Bi$_{2}$GeSe$_{4}$ [R3m] was studied in rVV10, where its cell volume V (hexagonal axes) equals 610.6 Å³, its number of formula units Z equals 3 and its volume per atom equals 29.08 Å³. VPt4 [I4/m] was studied in PBEsol, where its cell volume V equals 145.3 Å³ and its number of atoms in the cell equals 10. alpha-cristobalite GeO2 [P41212] was studied in MACE-MPA-0 (machine-learned potential), where its cell volume V (Z = 4) equals 193.2 Å³ and its volume per atom equals 16.10 Å³. Within r2SCAN, Bi$_{3}$Hg$_{4}$K [P4/mmm] is found to have a cell volume V of 260.9 Å³ and a number of atoms in the cell of 8. Ti3Pt2Zn [Pmma] was studied in r2SCAN, where its cell volume V (12 atoms) equals 184.4 Å³. Within SevenNet-0 (machine-learned potential), Al$_{2}$Ga$_{3}$Sb$_{5}$ [Imm2] is found to have a cell volume V of 603.5 Å³, a number of formula units Z of 2 and a volume per atom of 30.17 Å³. Within r2SCAN, BaCoO$_{5}$Pb$_{2}$ [I4/mcm] is found to have a cell volume V of 565.6 Å³ and a number of formula units Z of 4. Within LDA, HfSiO4 [Cmmm] is found to have a cell volume V (Z = 2) of 118.6 Å³. HgNa$_{2}$S$_{2}$ [P2$_{1}$/c] was studied in r2SCAN+rVV10, where its cell volume V (Z = 2) equals 240.2 Å³ and its volume per atom equals 24.02 Å³. Within r2SCAN, Au$_{5}$SnY$_{6}$ [Cmmm] is found to have a cell volume V (Z = 2) of 568.7 Å³. Within PBEsol, O$_{6}$PbSnTi$_{2}$ [Amm2] is found to have a cell volume V of 260.2 Å³ and a number of atoms in the cell of 20. Within Stillinger-Weber (force field), SeTeZn$_{2}$ [P2] (remark: doubtful: it relaxed to a cell whose proportions differ from the given one's by over 8%) is found to have a cell volume V (12 atoms) of 291.2 Å³ and a volume per atom of 24.27 Å³. Within rev-vdW-DF2, Pt$_{5}$S$_{3}$Se$_{6}$Te [P3m1] is found to have a cell volume V of 300.9 Å³, a number of formula units Z of 1 and a volume per atom of 20.06 Å³. CdPbSnTe$_{3}$ [P3m1] was studied in PBEsol, where its cell volume V equals 182.5 Å³ and its number of formula units Z equals 1. NaAlAsH [P63mc] was studied in MACE-MPA-0 (machine-learned potential), where its cell volume V (8 atoms) equals 151.6 Å³. Within PET-MAD-S 1.6 (machine-learned potential), PbSn5S6 [C2/m] is found to have a cell volume V (Z = 2) of 603.4 Å³ and a volume per atom of 25.14 Å³. Within PBE, B$_{2}$CrW [Amm2] is found to have a cell volume V of 75.90 Å³, a number of atoms in the cell of 8 and a volume per atom of 9.488 Å³. Within PBEsol, Ag$_{3}$O$_{4}$P [P$\bar{4}$3n] is found to have a cell volume V of 214.9 Å³ and a number of formula units Z of 2. Within r2SCAN+rVV10, GeSb$_{2}$Se$_{6}$ [P1] is found to have a cell volume V (18 atoms) of 521.8 Å³. Al$_{2}$CaO$_{6}$Th [R32] was studied in r2SCAN, where its cell volume V (hexagonal axes, 30 atoms) equals 313.2 Å³. In$_{2}$Ni$_{6}$Sc$_{3}$Zn [Immm] was studied in r2SCAN, where its cell volume V equals 348.3 Å³ and its number of formula units Z equals 2. Ag$_{4}$In$_{4}$Ti$_{3}$Zr [P$\bar{4}$3m] was studied in HSE06, where its cell volume V equals 254.7 Å³ and its number of formula units Z equals 1. Within PBEsol, CaMnSn [P4/nmm] is found to have a cell volume V (6 atoms) of 140.7 Å³. Ba$_{5}$Cd$_{2}$O$_{2}$Sb$_{4}$ [C2/m] was studied in r2SCAN, where its cell volume V (Z = 2) equals 783.9 Å³ and its volume per atom equals 30.15 Å³. Within r2SCAN, CaPt3Si2 [C2/m] is found to have a cell volume V of 417.4 Å³, a number of formula units Z of 4 and a volume per atom of 17.39 Å³. Ti2Co3Ga2 [R-3m] was studied in r2SCAN, where its cell volume V (hexagonal axes, 21 atoms) equals 281.4 Å³. Within HSE06, Ag$_{3}$AuCsRbSb$_{2}$ [Cm] is found to have a cell volume V of 628.3 Å³, a number of atoms in the cell of 16 and a volume per atom of 39.27 Å³. Within PBEsol, GePtRh [F$\bar{4}$3m] is found to have a cell volume V (12 atoms) of 188.1 Å³. AgCuMnTe$_{2}$ [Cc] was studied in r2SCAN, where its cell volume V (Z = 4) equals 531.4 Å³. Within MACE-MPA-0 (machine-learned potential), MgZnSc4O8 [F-43m] is found to have a cell volume V of 686.0 Å³ and a number of formula units Z of 4. BaO$_{4}$Tb$_{2}$ [Cmcm] was studied in r2SCAN, where its cell volume V (28 atoms) equals 448.6 Å³ and its volume per atom equals 16.02 Å³. Within PBE0, ClHe$_{4}$NaO$_{4}$ [P$\bar{4}$2m] is found to have a cell volume V of 234.2 Å³ and a number of atoms in the cell of 10.